Calculated properties

Zr3Tc2OsSn3 in P-62m by r2SCAN meta-GGA → total spin moment 0.00 μB/formula unit